Within PET-OMat-S (machine-learned potential), CdMnSeTe (R3m) (remark: not the ground state) is found to have a cell volume (hexagonal axes, Z = 3) of 368.3 Å³. tetragonal Y₂Pt₄Al₃Si (P-4m2) was studied in DFT (r2SCAN), where its cell volume (10 atoms) equals 178.7 Å³.